| Crystal | Symmetry | Functional | Magnetic moment [μB per atom] |
|---|---|---|---|
| MnNi9Sb2 | P4/mmm, #123 | r2SCAN | 0.5 |
| FeRhNi2 | P4/mmm, #123 | WC | 1.2 |
| Ti3VCo4 | P4/mmm, #123 | r2SCAN | 0.6 |
| Rb2NpO4 | I4/mmm, #139 | r²SCAN+rVV10 | 0.0 |
| Hf4Zr5N10 | P6_3/mmc, #194 | r2SCAN | 0.0 |
| WCo2 | Immm, #71 | OFR2 | 0.4 |
| V2Ni9Ge | P4/mmm, #123 | r2SCAN | 0.0 |
| NiPdIrO6 | P-31c, #163 | r²SCAN+U | 0.1 |
| rhodium tetrafluoride (RhF4) | Cmmm, #65 | r²SCAN+rVV10 | 0.0 |
| BiCd2FeO6 | P21/c | r²SCAN+U | 0.0 |
| Ce5Mg8Ge8 | C2/m, #12 | r2SCAN | 0.3 |
| ReFeP | Pnma, #62 | r2SCAN | 0.0 |